{"formula": "CeHf3O8", "sg": "P1", "case": "electrons", "xc": "r²SCAN+SOC", "remark": "The electrons are so heavy that they may hop rather than move in bands, which the calculation assumes", "Seebeck coefficient at 600 K (doping 1e+18 per cm³) [μV/K]": -850, "Seebeck coefficient at 600 K (doping 1e+19 per cm³) [μV/K]": -651, "Seebeck coefficient at 600 K (doping 1e+20 per cm³) [μV/K]": -453, "Seebeck coefficient at 600 K (doping 1e+21 per cm³) [μV/K]": -253}
{"formula": "beta-cobalt oxyhydroxide", "xc": "HSE06 hybrid DFT", "electronic permittivity": 4.89, "refractive index": 2.21, "birefringence": 0.226, "reflectance below the gap": 0.142, "electronic polarisability [Å³ per formula unit]": 4.09}
{"formula": "Mg2Cd2Hg4Te3Se5", "sg": "I4mm", "xc": "PET-OMat-S (machine-learned potential)", "volume [Å³/atom]": 26}
{"formula": "AsLaS", "sg": "Pnma", "xc": "HSE06 hybrid DFT", "calculated least direct gap [eV]": 0.72, "calculated band gap with spin-orbit coupling [eV]": 0.60}